{"compound": "ordered In0.2Al0.8Sb", "space_group": "Imm2", "method": "r2SCAN + spin-orbit coupling", "thermoelectric power of the undoped crystal parallel to the a axis at 900 K [μV K⁻¹]": -26, "Sb (undoped, 600 K) [μV K⁻¹]": -376, "Sb (undoped, 900 K) [μV K⁻¹]": -277, "Seebeck coefficient along c at zero doping and T = 600 K [μV K⁻¹]": -215, "Seebeck coefficient along c at zero doping and T = 900 K [μV K⁻¹]": -172}
{"compound": "wurtzite Ge0.5Si0.5", "method": "r2SCAN + spin-orbit coupling", "remark": "The undoped crystal's own electrons and holes change the coefficient by 10 μV/K or more up to 10¹⁸ per cm³ at 600 K and up to 10¹⁹ at 900 K, and the second set's often at heavier doping and lower temperature too. Those values, of which some even have their sign reversed, hang on the gap, and on giving electrons and holes the same relaxation time. r2SCAN usually makes a gap too narrow. HSE06 gives these bands a gap of 0.91 eV", "Seebeck coefficient at zero doping and T = 600 K [μV K⁻¹]": -221, "Seebeck coefficient at zero doping and T = 900 K [μV K⁻¹]": -185}
{"compound": "ZrP2", "space_group": "Pnma", "method": "r2SCAN + spin-orbit coupling", "remark": "The undoped crystal's own electrons and holes change the coefficient by 10 μV/K or more up to 10²¹ per cm³ at 300 K, up to 10²¹ at 600 K and up to 10²¹ at 900 K, and the second set's often at heavier doping and lower temperature too. Those values, of which some even have their sign reversed, hang on the overlap, and on giving electrons and holes the same relaxation time. r2SCAN can close a real gap. HSE06 gives these bands no gap", "Seebeck coefficient at zero doping and T = 900 K [μV K⁻¹]": -14}
{"compound": "CoPS", "space_group": "Pbca", "method": "HSE06 + spin-orbit coupling", "thermoelectric power of the undoped crystal parallel to the a axis at 900 K [μV K⁻¹]": 449, "Sb (undoped, 900 K) [μV K⁻¹]": 618, "Seebeck coefficient along c at zero doping and T = 900 K [μV K⁻¹]": 442}
{"compound": "CuInTeS", "space_group": "Cc", "method": "r2SCAN + spin-orbit coupling", "remark": "The undoped crystal's own electrons and holes change the coefficient by 10 μV/K or more up to 10¹⁸ per cm³ at 600 K and up to 10¹⁹ at 900 K, and the second set's often at heavier doping and lower temperature too. Those values, of which some even have their sign reversed, hang on the gap, and on giving electrons and holes the same relaxation time. r2SCAN usually makes a gap too narrow. HSE06 gives these bands a gap of 1.00 eV", "intrinsic S at T = 300 K along the principal axis with the smallest σ [μV K⁻¹]": -572, "intrinsic S at T = 600 K along the principal axis with the smallest σ [μV K⁻¹]": -275, "intrinsic S at T = 900 K along the principal axis with the smallest σ [μV K⁻¹]": -173}
{"compound": "MgCuP", "space_group": "Pnma", "method": "HSE06 + spin-orbit coupling", "Seebeck coefficient along c at zero doping and T = 300 K [μV K⁻¹]": -678, "Seebeck coefficient along c at zero doping and T = 600 K [μV K⁻¹]": -336, "Seebeck coefficient along c at zero doping and T = 900 K [μV K⁻¹]": -217}
{"compound": "CaAg4F6", "space_group": "P1", "method": "r2SCAN + spin-orbit coupling", "remark": "The undoped crystal's own electrons and holes change the coefficient by 10 μV/K or more up to 10¹⁸ per cm³ at 600 K and up to 10¹⁹ at 900 K, and the second set's often at heavier doping and lower temperature too. Those values, of which some even have their sign reversed, hang on the gap, and on giving electrons and holes the same relaxation time. r2SCAN usually makes a gap too narrow. HSE06 gives these bands a gap of 2.35 eV; The holes are so heavy that they may hop rather than move in bands, which the calculation assumes", "Seebeck coefficient along the most conductive principal axis at 600 K without doping [μV K⁻¹]": -826, "Seebeck coefficient along the most conductive principal axis at 900 K without doping [μV K⁻¹]": -576, "intrinsic Seebeck coefficient along the second most conductive axis at 600 K [μV K⁻¹]": -781, "intrinsic Seebeck coefficient along the second most conductive axis at 900 K [μV K⁻¹]": -539, "intrinsic S at T = 600 K along the principal axis with the smallest σ [μV K⁻¹]": -839, "intrinsic S at T = 900 K along the principal axis with the smallest σ [μV K⁻¹]": -572}
{"compound": "Bi3ScSe6", "space_group": "P2_1/m", "method": "HSE06 + spin-orbit coupling", "intrinsic S at T = 300 K along the principal axis with the smallest σ [μV K⁻¹]": -179, "intrinsic S at T = 600 K along the principal axis with the smallest σ [μV K⁻¹]": 373, "intrinsic S at T = 900 K along the principal axis with the smallest σ [μV K⁻¹]": 258}
{"compound": "antiperovskite Sc3InC", "space_group": "Pm-3m", "method": "HSE06 + spin-orbit coupling", "Seebeck coefficient at zero doping and T = 300 K [μV K⁻¹]": -33, "Seebeck coefficient at zero doping and T = 600 K [μV K⁻¹]": -28, "Seebeck coefficient at zero doping and T = 900 K [μV K⁻¹]": -13}
{"compound": "ScIrSi", "space_group": "Pnma", "method": "r2SCAN + spin-orbit coupling", "remark": "The undoped crystal's own electrons and holes change the coefficient by 10 μV/K or more up to 10²¹ per cm³ at 300 K, up to 10²¹ at 600 K and up to 10²¹ at 900 K, and the second set's often at heavier doping and lower temperature too. Those values, of which some even have their sign reversed, hang on the overlap, and on giving electrons and holes the same relaxation time. HSE06 gives these bands no gap", "Seebeck coefficient along c at zero doping and T = 300 K [μV K⁻¹]": 19, "Seebeck coefficient along c at zero doping and T = 600 K [μV K⁻¹]": 36, "Seebeck coefficient along c at zero doping and T = 900 K [μV K⁻¹]": 41}
{"compound": "AgCd2GaTe4", "space_group": "I-42m", "method": "HSE06 + spin-orbit coupling", "thermoelectric power of the undoped crystal parallel to the a axis at 600 K [μV K⁻¹]": -676, "thermoelectric power of the undoped crystal parallel to the a axis at 900 K [μV K⁻¹]": -430, "Seebeck coefficient along c at zero doping and T = 600 K [μV K⁻¹]": -653, "Seebeck coefficient along c at zero doping and T = 900 K [μV K⁻¹]": -419}
{"compound": "HfSiTe", "space_group": "P4/nmm", "method": "r2SCAN + spin-orbit coupling", "remark": "The undoped crystal's own electrons and holes change the coefficient by 10 μV/K or more up to 10²¹ per cm³ at 300 K, up to 10²¹ at 600 K and up to 10²¹ at 900 K, and the second set's often at heavier doping and lower temperature too. Those values, of which some even have their sign reversed, hang on the overlap, and on giving electrons and holes the same relaxation time. r2SCAN can close a real gap. HSE06 gives these bands no gap", "thermoelectric power of the undoped crystal parallel to the a axis at 900 K [μV K⁻¹]": -3, "Seebeck coefficient along c at zero doping and T = 300 K [μV K⁻¹]": -11, "Seebeck coefficient along c at zero doping and T = 600 K [μV K⁻¹]": -20, "Seebeck coefficient along c at zero doping and T = 900 K [μV K⁻¹]": -22}
{"compound": "hexagonal RhB", "method": "HSE06 + spin-orbit coupling", "thermoelectric power of the undoped crystal parallel to the a axis at 300 K [μV K⁻¹]": 2, "thermoelectric power of the undoped crystal parallel to the a axis at 600 K [μV K⁻¹]": 3, "thermoelectric power of the undoped crystal parallel to the a axis at 900 K [μV K⁻¹]": 4, "Seebeck coefficient along c at zero doping and T = 300 K [μV K⁻¹]": -2, "Seebeck coefficient along c at zero doping and T = 600 K [μV K⁻¹]": -4, "Seebeck coefficient along c at zero doping and T = 900 K [μV K⁻¹]": -7}
{"compound": "In2Ga3As3S3", "space_group": "Pmm2", "method": "HSE06 + spin-orbit coupling", "thermoelectric power of the undoped crystal parallel to the a axis at 900 K [μV K⁻¹]": -161, "Sb (undoped, 900 K) [μV K⁻¹]": -1013, "Seebeck coefficient along c at zero doping and T = 900 K [μV K⁻¹]": -729}
{"compound": "Cu2HgSiTeS3", "space_group": "Cm", "method": "r2SCAN + spin-orbit coupling", "remark": "The undoped crystal's own electrons and holes change the coefficient by 10 μV/K or more up to 10¹⁸ per cm³ at 600 K and up to 10¹⁹ at 900 K, and the second set's often at heavier doping and lower temperature too. Those values, of which some even have their sign reversed, hang on the gap, and on giving electrons and holes the same relaxation time. r2SCAN usually makes a gap too narrow. HSE06 gives these bands a gap of 1.21 eV", "Seebeck coefficient at zero doping and T = 300 K [μV K⁻¹]": -499, "Seebeck coefficient at zero doping and T = 600 K [μV K⁻¹]": -265, "Seebeck coefficient at zero doping and T = 900 K [μV K⁻¹]": -194}
{"compound": "Bi2Ge3S6", "space_group": "C2/m", "method": "HSE06 + spin-orbit coupling", "Seebeck coefficient along the most conductive principal axis at 300 K without doping [μV K⁻¹]": -298, "Seebeck coefficient along the most conductive principal axis at 600 K without doping [μV K⁻¹]": -265, "Seebeck coefficient along the most conductive principal axis at 900 K without doping [μV K⁻¹]": -201, "intrinsic Seebeck coefficient along the second most conductive axis at 300 K [μV K⁻¹]": -16, "intrinsic Seebeck coefficient along the second most conductive axis at 600 K [μV K⁻¹]": -193, "intrinsic Seebeck coefficient along the second most conductive axis at 900 K [μV K⁻¹]": -202}
{"compound": "Sr6Se5", "space_group": "C2/m", "method": "r2SCAN + spin-orbit coupling", "remark": "The undoped crystal's own electrons and holes change the coefficient by 10 μV/K or more up to 10¹⁸ per cm³ at 300 K, up to 10²⁰ at 600 K and up to 10²⁰ at 900 K, and the second set's often at heavier doping and lower temperature too. Those values, of which some even have their sign reversed, hang on the gap, and on giving electrons and holes the same relaxation time. r2SCAN usually makes a gap too narrow. HSE06 gives these bands a gap of 0.71 eV", "Seebeck coefficient at zero doping and T = 300 K [μV K⁻¹]": -561, "Seebeck coefficient at zero doping and T = 600 K [μV K⁻¹]": -337, "Seebeck coefficient at zero doping and T = 900 K [μV K⁻¹]": -261}
{"compound": "Ga4GeSb2Te", "space_group": "I-42m", "method": "HSE06 + spin-orbit coupling", "thermoelectric power of the undoped crystal parallel to the a axis at 600 K [μV K⁻¹]": -303, "thermoelectric power of the undoped crystal parallel to the a axis at 900 K [μV K⁻¹]": -227, "Seebeck coefficient along c at zero doping and T = 600 K [μV K⁻¹]": -251, "Seebeck coefficient along c at zero doping and T = 900 K [μV K⁻¹]": -170}
{"compound": "Ag2HgSiTe3Se", "space_group": "Cm", "method": "HSE06 + spin-orbit coupling", "Seebeck coefficient along the most conductive principal axis at 600 K without doping [μV K⁻¹]": -248, "Seebeck coefficient along the most conductive principal axis at 900 K without doping [μV K⁻¹]": -250, "intrinsic Seebeck coefficient along the second most conductive axis at 600 K [μV K⁻¹]": -284, "intrinsic Seebeck coefficient along the second most conductive axis at 900 K [μV K⁻¹]": -271, "intrinsic S at T = 600 K along the principal axis with the smallest σ [μV K⁻¹]": -496, "intrinsic S at T = 900 K along the principal axis with the smallest σ [μV K⁻¹]": -243}
{"compound": "InGa2Sb3", "space_group": "Cc", "method": "HSE06 + spin-orbit coupling", "intrinsic S at T = 300 K along the principal axis with the smallest σ [μV K⁻¹]": -558, "intrinsic S at T = 600 K along the principal axis with the smallest σ [μV K⁻¹]": -272, "intrinsic S at T = 900 K along the principal axis with the smallest σ [μV K⁻¹]": -203}
{"compound": "NbNiTe5", "space_group": "Cmcm", "method": "r2SCAN + spin-orbit coupling", "remark": "The undoped crystal's own electrons and holes change the coefficient by 10 μV/K or more up to 10²¹ per cm³ at 300 K, up to 10²¹ at 600 K and up to 10²¹ at 900 K, and the second set's often at heavier doping and lower temperature too. Those values, of which some even have their sign reversed, hang on the overlap, and on giving electrons and holes the same relaxation time. r2SCAN can close a real gap. HSE06 gives these bands no gap", "Seebeck coefficient at zero doping and T = 300 K [μV K⁻¹]": 0, "Seebeck coefficient at zero doping and T = 600 K [μV K⁻¹]": 0, "Seebeck coefficient at zero doping and T = 900 K [μV K⁻¹]": -2}
{"compound": "ordered W0.25Mo0.75S2", "space_group": "P-6m2", "method": "r2SCAN + spin-orbit coupling", "remark": "The undoped crystal's own electrons and holes change the coefficient by 10 μV/K or more up to 10¹⁸ per cm³ at 900 K, and the second set's often at heavier doping and lower temperature too. Those values hang on the gap, and on giving electrons and holes the same relaxation time. r2SCAN usually makes a gap too narrow", "Seebeck coefficient at zero doping and T = 600 K [μV K⁻¹]": -141, "Seebeck coefficient at zero doping and T = 900 K [μV K⁻¹]": -72}
{"compound": "Hf3Pd4As4", "space_group": "Pm", "method": "r2SCAN + spin-orbit coupling", "remark": "The undoped crystal's own electrons and holes change the coefficient by 10 μV/K or more up to 10²⁰ per cm³ at 300 K, up to 10²⁰ at 600 K and up to 10²¹ at 900 K, and the second set's often at heavier doping and lower temperature too. Those values, of which some even have their sign reversed, hang on the overlap, and on giving electrons and holes the same relaxation time. r2SCAN can close a real gap. HSE06 gives these bands no gap", "intrinsic S at T = 300 K along the principal axis with the smallest σ [μV K⁻¹]": -19, "intrinsic S at T = 600 K along the principal axis with the smallest σ [μV K⁻¹]": 0, "intrinsic S at T = 900 K along the principal axis with the smallest σ [μV K⁻¹]": 6}
{"compound": "CaP3", "space_group": "P-1", "method": "r2SCAN + spin-orbit coupling", "remark": "The undoped crystal's own electrons and holes change the coefficient by 10 μV/K or more up to 10¹⁹ per cm³ at 300 K, up to 10²⁰ at 600 K and up to 10²⁰ at 900 K, and the second set's often at heavier doping and lower temperature too. Those values, of which some even have their sign reversed, hang on the gap, and on giving electrons and holes the same relaxation time. r2SCAN usually makes a gap too narrow. HSE06 gives these bands a gap of 0.33 eV", "intrinsic S at T = 300 K along the principal axis with the smallest σ [μV K⁻¹]": -127, "intrinsic S at T = 600 K along the principal axis with the smallest σ [μV K⁻¹]": -125, "intrinsic S at T = 900 K along the principal axis with the smallest σ [μV K⁻¹]": -112}